Computed values

ZrMn2Ni9 (P4/mmm) | DFT-r2SCAN | plasma energy ħω_p 3.67 eV | root-mean-square Fermi velocity 3.39 ×10⁵ m/s | resistivity–mean free path product (ρλ) 14.8 ×10⁻¹⁶ Ω m² | lowest Drude plasma frequency 2.94 eV | ω_p,max 3.98 eV | resistivity scaling figure of merit ρλ for the best axis 12.7 ×10⁻¹⁶ Ω m²
AuInSb2 (P2/m) | r2SCAN+rVV10 | plasma energy ħω_p 5.99 eV | root-mean-square Fermi velocity 8.89 ×10⁵ m/s | resistivity–mean free path product (ρλ) 13.2 ×10⁻¹⁶ Ω m² | lowest Drude plasma frequency 4.52 eV | ω_p,max 6.84 eV | resistivity scaling figure of merit ρλ for the best axis 10.8 ×10⁻¹⁶ Ω m²
Pd2PtB (Imm2) | DFT-r2SCAN | plasma energy ħω_p 5.55 eV | root-mean-square Fermi velocity 6.55 ×10⁵ m/s | resistivity–mean free path product (ρλ) 11.2 ×10⁻¹⁶ Ω m² | lowest Drude plasma frequency 5.01 eV | ω_p,max 6.18 eV | resistivity scaling figure of merit ρλ for the best axis 9.60 ×10⁻¹⁶ Ω m²
LaRu3Ga2 (P6/mmm) | DFT-r2SCAN | plasma energy ħω_p 5.30 eV | root-mean-square Fermi velocity 5.22 ×10⁵ m/s | resistivity–mean free path product (ρλ) 10.1 ×10⁻¹⁶ Ω m² | lowest Drude plasma frequency 4.36 eV | ω_p,max 6.80 eV | resistivity scaling figure of merit ρλ for the best axis 7.05 ×10⁻¹⁶ Ω m²
Sc2HfPd3Ge3 (Amm2) | DFT-r2SCAN | plasma energy ħω_p 3.02 eV | root-mean-square Fermi velocity 3.24 ×10⁵ m/s | resistivity–mean free path product (ρλ) 19.5 ×10⁻¹⁶ Ω m² | lowest Drude plasma frequency 2.16 eV | ω_p,max 4.04 eV | resistivity scaling figure of merit ρλ for the best axis 12.1 ×10⁻¹⁶ Ω m²
Ta6MoCr (I4/mmm) | DFT-r2SCAN | plasma energy ħω_p 6.11 eV | root-mean-square Fermi velocity 5.04 ×10⁵ m/s | resistivity–mean free path product (ρλ) 7.03 ×10⁻¹⁶ Ω m² | lowest Drude plasma frequency 4.96 eV | ω_p,max 6.61 eV | resistivity scaling figure of merit ρλ for the best axis 5.94 ×10⁻¹⁶ Ω m²
Sc2CoNi (Fm-3m) | DFT-r2SCAN | plasma energy ħω_p 4.75 eV | root-mean-square Fermi velocity 6.26 ×10⁵ m/s | resistivity–mean free path product (ρλ) 14.0 ×10⁻¹⁶ Ω m² | spin polarization of the current 87 %
Ca5Ag4Sn (P4/mmm) | DFT-r2SCAN | plasma energy ħω_p 5.32 eV | root-mean-square Fermi velocity 6.64 ×10⁵ m/s | resistivity–mean free path product (ρλ) 12.8 ×10⁻¹⁶ Ω m² | lowest Drude plasma frequency 3.63 eV | ω_p,max 5.99 eV | resistivity scaling figure of merit ρλ for the best axis 10.1 ×10⁻¹⁶ Ω m²